magnesium titanium bromide (MgTiBr₆) (No. 148) was studied in r2SCAN+rVV10, where its net spin moment equals 0.00 Bohr magnetons per atom.
LiPdCuSi (F-43m) was studied in r2SCAN meta-GGA, where its formation energy from the elements equals -0.43 eV per atom.
strontium magnesium hydride (Sr₆Mg₇H₂₆) (No. 12) was studied in r2SCAN meta-GGA, where its density ρ equals 2.60 g/cm3, its ΔE vs. competing phases equals 3 meV/atom and its atomisation energy per atom equals 2.61 eV per atom.
Within r2SCAN+D4, NbTeSe (P63mc) is found to have a density ρ of 6.58 g/cm3, a ΔE vs. competing phases of 7 meV/atom and a density of states at the Fermi level of 0.38 per eV per atom.
Y₃Pt₄Al₇ intermetallic (No. 71) was studied in r2SCAN meta-GGA, where its density ρ equals 7.98 g/cm3, its ΔE vs. competing phases equals 39 meV/atom, its atomisation energy per atom equals 5.37 eV per atom and its density of states at the Fermi level equals 0.45 per eV per atom.
Within r2SCAN+rVV10, copper beryllium aluminum telluride (CuBe₂AlTe₄) (No. 121) is found to have a V/N of 24.7 Å3/atom.
Within r2SCAN meta-GGA, Sc₃Mn₃SiAs₂ (No. 189) is found to have a formation energy from the elements of -0.92 eV per atom.
CrO₂F₂ (No. 42) was studied in r2SCAN+rVV10, where its density ρ equals 2.91 g/cm3, its ΔE vs. competing phases equals 102 meV/atom and its atomisation energy per atom equals 4.28 eV per atom.
Within GGA-PBE, NiPd intermetallic (No. 187) (superlattice with 1/1 periodicity) is found to have a density of states within about 0.4 eV of the Fermi energy of 1.650 states/eV per atom, a spin polarization around the Fermi energy of -68.78 % and a maximum atom-resolved spin moment of 0.839 μ_B.
Li₄La₃Sn₄ intermetallic (No. 71) was studied in r2SCAN meta-GGA, where its bulk modulus B equals 49 GPa.
Cs₃Sb₂I₃Br₆ (No. 156) was studied in r2SCAN+rVV10, where its density ρ equals 4.50 g/cm3, its ΔE vs. competing phases equals 6 meV/atom and its atomisation energy per atom equals 2.75 eV per atom.
Na2TiO3 (Cc) was studied in r2SCAN meta-GGA, where its density ρ equals 2.67 g/cm3 and its atomisation energy per atom equals 5.15 eV per atom. As measured, Na2TiO3 (phase not stated) has a density of 3.19 g/cm³.
Within HSE06 hybrid DFT, K2PdCl6 (Fm-3m) is found to have a calculated E_gap of 2.45 eV.
Within r2SCAN meta-GGA, lanthanum titanium aluminum oxide (LaTiAl₂O₆) (No. 121) (1.5 GPa) is found to have a V/N of 10.0 Å3/atom.
A Cd(Zn) center (next to 4 Se) in MgZn₃S₂Se₂ (No. 156) (substituted fraction x = 1/12) was studied in GGA-PBEsol, where its a-axis length equals 3.946 Å, its c lattice constant equals 13.04 Å, its mean dopant–neighbour distance over the 4 closest atoms equals 2.579 Å and its lattice volume change on a per-atom basis equals 1.581 %.
sodium manganese gallium oxide (NaMn₂GaO₄) (No. 121) was studied in r2SCAN meta-GGA, where its calculated smallest direct band-gap energy Eg,dir equals 1.36 eV.
Within GGA-PBEsol, ordered Ga₀.₅Al₀.₅As (No. 156) is found to have a lowest optical-branch frequency at the BZ center (negative for an imaginary mode) of 59.87 cm^-1, an isotropic average of the lattice thermal conductivity tensor at room temperature of 32.48 W/mK, a κph(300 K) perpendicular to the c axis of 34.91 W/mK, a lattice thermal conductivity parallel to c (300 K) of 27.62 W/mK and an average κL at room temperature (isotopically pure) of 32.89 W/mK. As measured, Ga0.5Al0.5As (alloy, F-43m) has a thermal conductivity of 11 W/(m K) (alloy).
D022 NbAl₃ (No. 139) was studied in PBE+rVV10L, where its density of states within about 0.2 eV of the Fermi energy equals 0.136 states/eV per atom, its direction-averaged ρλ equals 73.00 10⁻¹⁶ Ω m² and its bulk resistivity × MFP, basal plane equals 80.94 10⁻¹⁶ Ω m².
Within GGA-PBE, W₇Ti intermetallic (No. 200) is found to have a calculated E_gap of 0.00 eV.
ordered Sc₀.₅In₀.₅N (No. 123) (under uniaxial strain of +1% in the [001] direction) was studied in HSE03, where its calculated minimum direct band gap equals 1.889 eV.
iron oxide (FeO₂) (No. 13) was studied in r2SCAN+U, where its density ρ equals 5.07 g/cm3 and its ΔE vs. competing phases equals 207 meV/atom.
Within GGA-PBE, lithium indium telluride (LiInTe₂) (No. 115) is found to have a density ρ of 4.63 g/cm3, a ΔE vs. competing phases of 8 meV/atom and an atomisation energy per atom of 2.82 eV per atom. As measured, LiInTe2 (tetragonal, I-42d) has a density of 4.87 g/cm³.
Within GFN1-xTB (tight binding), cubic BAs ((110) in-plane biaxial strain of -1.2%) is found to have an elastic strain energy of 4.622 meV/atom and an average in-plane stress (tensile positive) of -4.808 GPa.
A 2D sheet of Sn₂Ge₂P₂IBr (+0.75% equibiaxial in-plane strain) was studied in HSE06 hybrid DFT, where its calculated minimum direct band gap equals 1.495 eV.
promethium bismuth oxide (Pm₂Bi₄O₉) (No. 12) was studied in r2SCAN meta-GGA, where its density ρ equals 8.38 g/cm3.
titanium nickel silicide (TiNiSi) (No. 189) was studied in r2SCAN meta-GGA, where its bulk modulus B equals 186 GPa.
ordered Ta₀.₅Nb₀.₅S₃ (No. 6) was studied in r2SCAN meta-GGA, where its V/N equals 19.1 Å3/atom.
Within DFT-LDA, Li₅Sn₂ intermetallic (No. 166) is found to have a density of states within about 0.2 eV of the Fermi energy of 0.162 states/eV per atom.
Within DFT-LDA, alpha-GeTe (No. 160) ((0001) in-plane biaxial strain of +1.5%) is found to have a calculated minimum direct band gap of 0.765 eV.
InSbS3 (Pnma) was studied in r2SCAN+rVV10, where its density ρ equals 4.67 g/cm3, its ΔE vs. competing phases equals -11 meV/atom and its atomisation energy per atom equals 3.49 eV per atom.
lanthanum cobalt beryllium silicide (LaCoBeSi₂) (No. 119) was studied in r2SCAN meta-GGA, where its maximum local magnetic moment equals 1.17 μ_B, its saturation magnetic polarisation Js equals 0.00 T, its spin polarization ratio at the Fermi energy (absolute value) equals 0.0 % and its magnetic energy difference ΔE = E_other − EFM (lowest-energy other order) equals -43 meV per magnetic atom.
a C15 LaIr₂(311) slab was studied in GGA-PBE, where its surface energy σ equals 1.64 J/m2.